Computed values

WNb2Co (R-3m) by PBEsol+DMFT → Sommerfeld coefficient γ 16.180 mJ/(mol K²)
(001)-oriented ZrNi4P2 surface (P42/mnm), 5.3-Å-thick slab by PBEsol+DMFT → Sommerfeld coefficient γ 20.300 mJ/(mol K²)